| compound | symmetry | theory | result |
|---|---|---|---|
| K2HgGeSe4 | I-42m, No. 121 | DFT-r2SCAN | cell volume V (Z = 2) 448.9 Å³; volume per atom 28.06 Å³ |
| BeGaPSe | R3m | DFT-r2SCAN | cell volume V (hexagonal axes) 227.5 Å³; number of formula units Z 3; volume per atom 18.96 Å³ |
| Nb6Re7 | R-3m | DFT-PBEsol | cell volume V (hexagonal axes) 641.4 Å³; number of atoms in the cell 39; volume per atom 16.45 Å³ |
| InGa2BP4 | Cm, No. 8 | GFN1-xTB (tight binding) | cell volume V (Z = 2) 328.0 Å³; volume per atom 20.50 Å³ |